First-principles data

compound & space group & method & remark & result & experimental value \\
\hline
manganese disulphide (MnS$_2$) & P6$_3$mc & r2SCAN+rVV10 & - & formation energy relative to the convex hull 0.0 meV atom⁻¹; cohesive energy 4.01 eV per atom; ρ 3.60 g/cm3 & MnS2 (hauerite (pyrite type), Pa-3): density = 3.463 g/cm³ (natural mineral, specific gravity) \\
RbBe$_2$PuCl$_8$ & R$\bar{3}$ & r2SCAN+U & - & formation energy relative to the convex hull 38 meV atom⁻¹; ρ 3.35 g/cm3 & - \\
LaAuTe2 & P-421m & r2SCAN+rVV10 & - & formation energy relative to the convex hull 166 meV atom⁻¹; cohesive energy 4.33 eV per atom; ρ 7.76 g/cm3; energy of formation including the spin-orbit interaction -1.050 eV per atom & - \\
Cs4P2Se9 & C2/c & r2SCAN+rVV10 & - & formation energy relative to the convex hull 0.0 meV atom⁻¹; cohesive energy 3.14 eV per atom; ρ 4.17 g/cm3 & - \\
Cs2Li2ZnF6 & R-3m & r²SCAN & - & formation energy relative to the convex hull 64 meV atom⁻¹; cohesive energy 3.92 eV per atom; ρ 4.32 g/cm3 & - \\
MnMoTeO6 & P21212 & r2SCAN+U+rVV10 & - & formation energy relative to the convex hull 22 meV atom⁻¹; ρ 5.19 g/cm3; energy of formation including the spin-orbit interaction -1.735 eV per atom & - \\
Tl$_2$PbUBr$_8$ & P$\bar{1}$ & r2SCAN+U & - & formation energy relative to the convex hull 42 meV atom⁻¹; ρ 5.29 g/cm3 & - \\
ordered Mg$_{0.2}$Zn$_{0.8}$O & P3m1 & r²SCAN & - & formation energy relative to the convex hull 22 meV atom⁻¹; cohesive energy 4.06 eV per atom; ρ 5.14 g/cm3 & - \\
Ag$_2$MgMnCl$_6$ & R3 & r2SCAN+U & - & formation energy relative to the convex hull 26 meV atom⁻¹; ρ 3.81 g/cm3 & - \\
SrBi$_3$O$_4$I$_3$ & I4mm & r2SCAN+rVV10 & - & formation energy relative to the convex hull 49 meV atom⁻¹; cohesive energy 3.79 eV per atom; ρ 7.47 g/cm3; energy of formation including the spin-orbit interaction -1.367 eV per atom & - \\
CaSn2Te3 & P-3m1 & r2SCAN+rVV10 & - & formation energy relative to the convex hull 41 meV atom⁻¹; cohesive energy 3.57 eV per atom; ρ 5.67 g/cm3; energy of formation including the spin-orbit interaction -0.777 eV per atom & - \\
NaBiCoF6 & P-31c & r2SCAN+U & - & formation energy relative to the convex hull 43 meV atom⁻¹; ρ 5.25 g/cm3; energy of formation including the spin-orbit interaction -2.528 eV per atom & - \\
PmTmCl$_3$ & C2/m & r2SCAN+rVV10 & 4f levels left out & formation energy relative to the convex hull 5 meV atom⁻¹; ρ 5.38 g/cm3 & - \\
Ba$_2$Ta$_2$O$_7$ & C2/m & r²SCAN & - & formation energy relative to the convex hull 145 meV atom⁻¹; cohesive energy 6.79 eV per atom; ρ 5.52 g/cm3; energy of formation including the spin-orbit interaction -3.160 eV per atom & - \\
LiYI3 & P21/m & r2SCAN+rVV10 & - & formation energy relative to the convex hull 50 meV atom⁻¹; cohesive energy 3.46 eV per atom; ρ 4.61 g/cm3; energy of formation including the spin-orbit interaction -1.375 eV per atom & - \\
Cs2Li2ZrTe4 & C222 & r2SCAN+rVV10 & - & formation energy relative to the convex hull 0.0 meV atom⁻¹; cohesive energy 3.55 eV per atom; ρ 4.36 g/cm3; energy of formation including the spin-orbit interaction -1.237 eV per atom & - \\
thallium tetrafluoroaluminate (TlAlF$_4$) & C2/c & r²SCAN & - & formation energy relative to the convex hull 0.0 meV atom⁻¹; cohesive energy 4.79 eV per atom; ρ 6.25 g/cm3; energy of formation including the spin-orbit interaction -3.230 eV per atom & TlAlF4 (phase not stated): density = 6.1 g/cm³ \\
Cs$_3$V$_2$Cl$_9$ & P6$_3$/mmc & r2SCAN+U+rVV10 & - & formation energy relative to the convex hull 0.0 meV atom⁻¹; ρ 3.43 g/cm3 & - \\
Na$_3$Y$_2$TiTe$_6$ & C2/m & r2SCAN+rVV10 & - & formation energy relative to the convex hull 22 meV atom⁻¹; cohesive energy 4.02 eV per atom; ρ 4.93 g/cm3; energy of formation including the spin-orbit interaction -1.348 eV per atom & - \\
SrMn2CrF8 & Cmmm & r2SCAN+U & - & formation energy relative to the convex hull 78 meV atom⁻¹; ρ 3.78 g/cm3 & - \\
FeIF$_3$ & P2$_1$/c & r2SCAN+U & - & formation energy relative to the convex hull 173 meV atom⁻¹; ρ 3.70 g/cm3; energy of formation including the spin-orbit interaction -1.936 eV per atom & - \\
K₂UI₂Br₄ & C2/m, No. 12 & r2SCAN+U & - & formation energy relative to the convex hull 15 meV atom⁻¹; ρ 4.08 g/cm3 & - \\
CsGaH$_3$ & P$\bar{1}$ & r²SCAN & - & formation energy relative to the convex hull 3 meV atom⁻¹; cohesive energy 2.40 eV per atom; ρ 3.44 g/cm3 & - \\
Ba$_2$SrWO$_6$ & R$\bar{3}$ & r²SCAN & - & formation energy relative to the convex hull 0.0 meV atom⁻¹; cohesive energy 6.08 eV per atom; ρ 6.73 g/cm3; energy of formation including the spin-orbit interaction -2.989 eV per atom & - \\